First-principles data

With r²SCAN+rVV10, we obtain for AgCuHgI4 (P222) a nearest neighbours (Cu–I) of 2.60 Å, a nearest neighbours (Ag–I) of 2.81 Å and a nearest neighbours (Hg–I) of 2.83 Å.
With r2SCAN meta-GGA, we obtain for RbFeH4 (C2/m) a nearest neighbours (Fe–H) of 1.53 Å and a nearest neighbours (Rb–H) of 2.76 Å.